Simulation summary

## VZn2O4 in C2/m
HISS results
unit cell volume (14 atoms): 155.3 Å³

## IrPtGe in P-62m
rev-vdW-DF2 results
unit-cell volume (9 atoms): 139.4 Å³